Calculated properties

With DFT-r2SCAN, we obtain for Sc$_3$Ge$_2$ (space group P4/mbm, no. 127) a ρλ product along the least favorable axis of 40.7 ×10⁻¹⁶ Ω m².
Calculations on conduction electrons in ordered ZnSn$_{0.5}$Si$_{0.5}$P$_2$ (space group I$\bar{4}$, no. 82) with HSE06 with spin–orbit coupling yield a thermopower at 900 K for a doping level of 1e+18 cm⁻³ of -658 μV/K, a thermopower at 900 K for a doping level of 1e+19 cm⁻³ of -462 μV/K, a thermopower at 900 K for a doping level of 1e+20 cm⁻³ of -280 μV/K and a thermopower at 900 K for a doping level of 1e+21 cm⁻³ of -133 μV/K.
Calculations on Ga$_3$PdSr (space group Cmcm, no. 63) with DFT-r2SCAN yield a TCR at 300 K of 0.35 % per K, a resistivity ρ at T = 77 K of 3.9 μΩ cm, a lowest 8 nm nanowire resistivity among the three axes at 300 K of 39 μΩ cm, a current-weighted electron mean free path at 300 K of 11 nm, a Drude lifetime τ$_D$ at T = 300 K of 13 fs and a carrier thermal conductivity at 300 K according to the Wiedemann–Franz law of 33 W m-1 K-1.
Calculations on P-4m2 InGaSb2(100) [zincblende (110)] on P63/mmc InSe(0001) with r²SCAN+rVV10 with HSE06 band edges yield a valence-band offset (InGaSb$_2$ minus InSe) of 1.21 eV and a conduction-band offset (InGaSb$_2$ minus InSe) of 0.203 eV.
Calculations on Co$_4$(C$_2$O$_4$)(PO$_4$)$_2$·2H$_2$O (space group P2$_1$/c, no. 14) with DFT-HSE06 yield a theoretical VBM–CBM gap of 4.26 eV.
With DFT-r2SCAN, we obtain for the (111) surface of Sc6Ru7Al16 (space group Fm-3m) (ending in 3 Al over Al and, on the other side, ending in 3 Sc over 3 Al) an averaged surface energy E$_{surf}$ of 1.88 J/m^2 and a mean tensile surface stress averaged over in-plane directions of 1.2 N/m.
With DFT-HSE06, we obtain for Ru$_2$HfP$_2$ (space group I4/mmm, no. 139) a bulk modulus of 246 GPa.
With r²SCAN+rVV10, we obtain for C$_3$H$_3$F$_3$NNaO$_3$S (space group Pnma, no. 62) a carbon 2p occupation number per atom of 2.3, a normalized first moment of the occupied C 2p projected density of states about the VBM of -4.68 eV, an oxygen 2p occupation number per atom of 4.9, a normalized first moment of the occupied O 2p projected density of states about the VBM of -2.51 eV, a nitrogen 2p occupation number per atom of 3.6 and a normalized first moment of the occupied N 2p projected density of states about the VBM of -2.20 eV.